When Ga2TeS (P63mc) is calculated with PET-OMAD-S+D3(BJ) (machine-learned potential), the unit cell volume is 192.7 Å³, the number of formula units Z is 2 and the volume per atom is 24.09 Å³.
We ran GGA-PBEsol on BaNa2GeSSe3 (Cm) and found that its unit cell volume (16 atoms) is 412.3 Å³.
When GaInNSb (#156) is calculated with MACE-MPA-0 (machine-learned potential), the unit cell volume (Z = 1) is 89.79 Å³ and the volume per atom is 22.45 Å³.
We ran MEAM (force field) on PdCo (#187) and found that its unit cell volume (2 atoms) is 26.32 Å³.
We ran r²SCAN on NbHf<sub>2</sub>Co<sub>2</sub>N<sub>5</sub> (#11) and found that its unit cell volume is 213.0 Å³ and its number of atoms in the cell is 20.
When Al<sub>5</sub>P<sub>2</sub>AsSb<sub>2</sub> (#1) is calculated with r²SCAN, the unit cell volume is 484.6 Å³, the number of formula units Z is 2 and the volume per atom is 24.23 Å³.
We ran r²SCAN on Li<sub>2</sub>Na<sub>3</sub>IO<sub>6</sub> (#12) and found that its unit cell volume (24 atoms) is 279.1 Å³.
When CsHg2InSe4 (I222) is calculated with r²SCAN, the unit cell volume (Z = 2) is 556.0 Å³.